RuTaAs (No. 216), free carriers (electrons) by HSE06 + SOC => S at carrier concentration 1e+18 cm⁻³ and T = 300 K -464 μV/K, S at carrier concentration 1e+19 cm⁻³ and T = 300 K -270 μV/K, S at carrier concentration 1e+20 cm⁻³ and T = 300 K -104 μV/K, S at carrier concentration 1e+21 cm⁻³ and T = 300 K -51 μV/K
SnCuY3S7 (No. 173), hole-type charge carriers by HSE06 + SOC => S at carrier concentration 1e+18 cm⁻³ and T = 300 K 555 μV/K, S at carrier concentration 1e+19 cm⁻³ and T = 300 K 358 μV/K, S at carrier concentration 1e+20 cm⁻³ and T = 300 K 172 μV/K, S at carrier concentration 1e+21 cm⁻³ and T = 300 K 46 μV/K
Au2BaP4 (No. 70), free carriers (electrons) by HSE06 + SOC => S at carrier concentration 1e+18 cm⁻³ and T = 300 K -490 μV/K, S at carrier concentration 1e+19 cm⁻³ and T = 300 K -301 μV/K, S at carrier concentration 1e+20 cm⁻³ and T = 300 K -148 μV/K, S at carrier concentration 1e+21 cm⁻³ and T = 300 K -51 μV/K
GaPd5As (No. 123), hole-type charge carriers by r2SCAN + SOC (remark: The undoped crystal's own electrons and holes change the coefficient by 10 μV/K or more up to 10²⁰ per cm³ at 300 K, up to 10²¹ at 600 K and up to 10²¹ at 900 K, and the second set's often at heavier doping and lower temperature too. Those values hang on the overlap, and on giving electrons and holes the same relaxation time. r2SCAN can close a real gap) => S at carrier concentration 1e+18 cm⁻³ and T = 300 K 3 μV/K, S at carrier concentration 1e+19 cm⁻³ and T = 300 K 3 μV/K, S at carrier concentration 1e+20 cm⁻³ and T = 300 K 4 μV/K, S at carrier concentration 1e+21 cm⁻³ and T = 300 K 7 μV/K
half-Heusler YPdBi (F-43m), holes by r2SCAN + SOC (remark: The undoped crystal's own electrons and holes change the coefficient by 10 μV/K or more up to 10¹⁹ per cm³ at 300 K, up to 10²⁰ at 600 K and up to 10²⁰ at 900 K, and the second set's often at heavier doping and lower temperature too. Those values, of which some even have their sign reversed, hang on the gap, and on giving electrons and holes the same relaxation time. HSE06 gives these bands a gap of 0.12 eV) => S at carrier concentration 1e+18 cm⁻³ and T = 300 K 32 μV/K, S at carrier concentration 1e+19 cm⁻³ and T = 300 K 109 μV/K, S at carrier concentration 1e+20 cm⁻³ and T = 300 K 60 μV/K
Sr2P4O12·6H2O (No. 2), hole-type charge carriers by r2SCAN + SOC (remark: The holes are so heavy that they may hop rather than move in bands, which the calculation assumes) => S at carrier concentration 1e+18 cm⁻³ and T = 300 K 704 μV/K, S at carrier concentration 1e+19 cm⁻³ and T = 300 K 506 μV/K, S at carrier concentration 1e+20 cm⁻³ and T = 300 K 309 μV/K, S at carrier concentration 1e+21 cm⁻³ and T = 300 K 121 μV/K
Au2SrF8 (No. 97), hole-type charge carriers by r2SCAN + SOC (remark: The holes are so heavy that they may hop rather than move in bands, which the calculation assumes) => S at carrier concentration 1e+18 cm⁻³ and T = 300 K 800 μV/K, S at carrier concentration 1e+19 cm⁻³ and T = 300 K 601 μV/K, S at carrier concentration 1e+20 cm⁻³ and T = 300 K 404 μV/K, S at carrier concentration 1e+21 cm⁻³ and T = 300 K 215 μV/K
CsCl-type CsAu (Pm-3m), holes by r2SCAN + SOC => S at carrier concentration 1e+18 cm⁻³ and T = 300 K 298 μV/K, S at carrier concentration 1e+19 cm⁻³ and T = 300 K 126 μV/K, S at carrier concentration 1e+20 cm⁻³ and T = 300 K 36 μV/K
ZrInCuSeS2 (No. 63), hole-type charge carriers by r2SCAN + SOC (remark: The undoped crystal's own electrons and holes change the coefficient by 10 μV/K or more up to 10¹⁸ per cm³ at 600 K and up to 10¹⁹ at 900 K, and the second set's often at heavier doping and lower temperature too. Those values hang on the gap, and on giving electrons and holes the same relaxation time. r2SCAN usually makes a gap too narrow) => S at carrier concentration 1e+18 cm⁻³ and T = 300 K 541 μV/K, S at carrier concentration 1e+19 cm⁻³ and T = 300 K 347 μV/K, S at carrier concentration 1e+20 cm⁻³ and T = 300 K 175 μV/K, S at carrier concentration 1e+21 cm⁻³ and T = 300 K 48 μV/K
Zn2Sr2O2TeSe (No. 156), free carriers (electrons) by r2SCAN + SOC => S at carrier concentration 1e+18 cm⁻³ and T = 300 K -322 μV/K, S at carrier concentration 1e+19 cm⁻³ and T = 300 K -145 μV/K, S at carrier concentration 1e+20 cm⁻³ and T = 300 K -43 μV/K
SmCuPb (P63mc), electrons by r2SCAN + SOC (remark: The undoped crystal's own electrons and holes change the coefficient by 10 μV/K or more up to 10²¹ per cm³ at 300 K, up to 10²¹ at 600 K and up to 10²¹ at 900 K, and the second set's often at heavier doping and lower temperature too. Those values hang on the overlap, and on giving electrons and holes the same relaxation time. r2SCAN can close a real gap. In the DFT code and without spin-orbit coupling, HSE06 gives these bands no gap) => S at carrier concentration 1e+18 cm⁻³ and T = 300 K -20 μV/K, S at carrier concentration 1e+19 cm⁻³ and T = 300 K -20 μV/K, S at carrier concentration 1e+20 cm⁻³ and T = 300 K -21 μV/K, S at carrier concentration 1e+21 cm⁻³ and T = 300 K -21 μV/K
SnGaSbO6 (No. 163), free carriers (electrons) by HSE06 + SOC => S at carrier concentration 1e+18 cm⁻³ and T = 300 K -305 μV/K, S at carrier concentration 1e+19 cm⁻³ and T = 300 K -129 μV/K, S at carrier concentration 1e+20 cm⁻³ and T = 300 K -33 μV/K
USb2O6 (C2/m), holes by HSE06 + SOC => S at carrier concentration 1e+18 cm⁻³ and T = 300 K 483 μV/K, S at carrier concentration 1e+19 cm⁻³ and T = 300 K 288 μV/K, S at carrier concentration 1e+20 cm⁻³ and T = 300 K 117 μV/K, S at carrier concentration 1e+21 cm⁻³ and T = 300 K 30 μV/K
CdZn3Te4 (P-43m), holes by HSE06 + SOC => S at carrier concentration 1e+18 cm⁻³ and T = 300 K 462 μV/K, S at carrier concentration 1e+19 cm⁻³ and T = 300 K 267 μV/K, S at carrier concentration 1e+20 cm⁻³ and T = 300 K 103 μV/K, S at carrier concentration 1e+21 cm⁻³ and T = 300 K 29 μV/K
wurtzite GaP, hole-type charge carriers by HSE06 + SOC => S at carrier concentration 1e+18 cm⁻³ and T = 300 K 457 μV/K, S at carrier concentration 1e+19 cm⁻³ and T = 300 K 271 μV/K, S at carrier concentration 1e+20 cm⁻³ and T = 300 K 117 μV/K, S at carrier concentration 1e+21 cm⁻³ and T = 300 K 37 μV/K
GeS (P4/nmm), electrons by HSE06 + SOC => S at carrier concentration 1e+18 cm⁻³ and T = 300 K -460 μV/K, S at carrier concentration 1e+19 cm⁻³ and T = 300 K -268 μV/K, S at carrier concentration 1e+20 cm⁻³ and T = 300 K -130 μV/K, S at carrier concentration 1e+21 cm⁻³ and T = 300 K -77 μV/K